First-principles data

When Sc12Co6Te in Im-3 is calculated with r2SCAN, the bulk modulus is 77 GPa.